Calculations on Ba2PdS3 (Immm) with HSE yield a calculated band gap of 0.41 eV.

With MN15-L, we obtain for Pd3W (I4/mmm) a calculated band gap of 0.00 eV.

With r²SCAN, we obtain for Gd(SO4)Cl (P21/c) a calculated band gap of 3.52 eV.

Calculations on NbRh12V3 (Im-3m) (at the lattice parameters of V3SbRh12) with r²SCAN yield a calculated band gap of 0.00 eV.